Computed values

r2SCAN+rVV10 run on Al(100)/Lu2O3(110) interface finished: minimum interfacial distance = 1.86 angstrom, interface dipole = 2.96 eV